crystal; space group; functional; spectral width of the hyperbolic regime [eV]; interband ε_2 averaged over 800–2500 nm
Zr₃PdN; No. 63; r²SCAN; 0.00; 34
ZrAl; No. 57; r²SCAN; 0.00; 41